Simulation summary

At the r2SCAN+U level, FePdF5 (C2) shows a net magnetic moment of 3.00 μB per formula unit.